{"formula": "m-ZrO2", "case": "O_{i} center", "xc": "PBE0", "metastable (1+/2+) defect level above the top of the valence band [eV]": 1.39, "metastable (0/1+) defect level above the top of the valence band [eV]": 1.32, "metastable (1-/0) defect level above the top of the valence band [eV]": 3.31, "metastable (2-/1-) defect level above the top of the valence band [eV]": 2.42}
{"formula": "MgO", "case": "Al_{Mg}-B_{Mg} pair", "xc": "PBE0", "remark": "Al_Mg–B_Mg(-3) can rearrange into a lower defect; Al_Mg–B_Mg(-3) has rearranged away from the named sites; the host may rearrange around Al_Mg–B_Mg(-3); some electrons of Al_Mg–B_Mg(-3) may be the host's own; Al_Mg–B_Mg can rearrange into a lower defect", "metastable (3-/2-) defect level above the top of the valence band [eV]": 6.68}
{"formula": "bixbyite In2O3", "sg": "Ia-3", "case": "N_{O}-Zn_{In} pair", "xc": "HSE06", "metastable (0/1+) defect level above the top of the valence band [eV]": 2.46, "metastable (0/1+) defect level below the bottom of the conduction band [eV]": 0.15, "metastable (1-/0) defect level above the top of the valence band [eV]": 2.00, "metastable (1-/0) defect level below the bottom of the conduction band [eV]": 0.60}
{"formula": "cubic CaF2", "sg": "Fm-3m", "case": "F_{i}-H_{i} pair", "xc": "r2SCAN", "metastable (1-/0) defect level above the top of the valence band [eV]": 6.53, "metastable (2-/1-) defect level above the top of the valence band [eV]": 5.03}
{"formula": "HfZrO4", "sg": "Pc", "case": "W_{Hf}-V_{Hf} pair, compositionally ordered alloy", "xc": "r2SCAN", "remark": "W_Hf–v_Hf(-5) may not be converged; W_Hf–v_Hf can rearrange into a lower defect; a level of W_Hf–v_Hf may be missing", "metastable (6-/5-) defect level above the top of the valence band [eV]": 4.46}
{"formula": "GaP", "case": "S_{P}-Te_{P} pair", "xc": "r2SCAN", "remark": "the host may rearrange around S_P–Te_P(0)", "metastable (0/1+) defect level above the top of the valence band [eV]": 1.16}
{"formula": "baddeleyite-type HfO2", "case": "S_{O}-Sc_{Hf} pair", "xc": "r2SCAN", "remark": "S_O–Sc_Hf(+5) may not be converged; a level of S_O–Sc_Hf may be missing", "metastable (4+/5+) defect level above the top of the valence band [eV]": 0.90}
{"formula": "zircon-type HfSiO4", "case": "Ti_{Hf}-V_{Si} pair", "xc": "r2SCAN", "remark": "Ti_Hf–v_Si can rearrange into a lower defect", "metastable (2-/1-) defect level above the top of the valence band [eV]": 2.20, "metastable (3-/2-) defect level above the top of the valence band [eV]": 1.69}
{"formula": "4H-SiC", "case": "Be_{Si}-F_{i} pair", "xc": "r2SCAN", "remark": "Be_Si–F_i can rearrange into a lower defect", "metastable (3-/2-) defect level above the top of the valence band [eV]": 2.06}
{"formula": "C-type Y2O3", "case": "Ge_{Y}-V_{Y} pair", "xc": "HSE06", "remark": "the host may rearrange around Ge_Y–v_Y(+1); the host may rearrange around Ge_Y–v_Y(0)", "metastable (0/1+) defect level above the top of the valence band [eV]": 1.86, "metastable (0/1+) defect level below the bottom of the conduction band [eV]": 3.80}
{"formula": "quartz (SiO2)", "sg": "P3221", "case": "S_{O}-V_{Si} pair", "xc": "HSE06", "metastable (1+/2+) defect level above the top of the valence band [eV]": 4.97, "metastable (1+/2+) defect level below the bottom of the conduction band [eV]": 2.81, "metastable (0/1+) defect level above the top of the valence band [eV]": 2.70, "metastable (0/1+) defect level below the bottom of the conduction band [eV]": 5.08, "metastable (1-/0) defect level above the top of the valence band [eV]": 5.61, "metastable (1-/0) defect level below the bottom of the conduction band [eV]": 2.18}
{"formula": "anatase TiO2", "sg": "I41/amd", "case": "Mg on Ti's site", "xc": "r2SCAN", "metastable (1-/0) defect level above the top of the valence band [eV]": 0.29, "metastable (2-/1-) defect level above the top of the valence band [eV]": 0.23}